{"compound": "Ba2BiOsO6", "space_group": "R-3, #148", "method": "r2SCAN meta-GGA", "magnetic moment [μB/formula unit]": 0.00}
{"compound": "MgCdZnO3", "space_group": "Cmc2_1, #36", "method": "r2SCAN meta-GGA", "magnetic moment [μB/formula unit]": 0.00}
{"compound": "LiMn2N2", "space_group": "R-3m", "method": "r2SCAN meta-GGA", "magnetic moment [μB/formula unit]": 5.08}
{"compound": "vaesite (nickel disulfide)", "method": "DFT (PBE)", "magnetic moment [μB/formula unit]": 0.00}
{"compound": "Mn3Co3B2", "space_group": "Amm2, #38", "method": "r2SCAN meta-GGA", "magnetic moment [μB/formula unit]": 13.61}
{"compound": "Y2Ni3Si6", "space_group": "Cmmm, #65", "method": "r2SCAN meta-GGA", "magnetic moment [μB/formula unit]": 0.00}
{"compound": "Sr2CaIrO6", "space_group": "Fm-3m, #225", "method": "r2SCAN meta-GGA", "magnetic moment [μB/formula unit]": 0.00}
{"compound": "K4AgCuSiF12", "space_group": "P2/m, #10", "method": "r2SCAN+U+rVV10", "magnetic moment [μB/formula unit]": 0.00}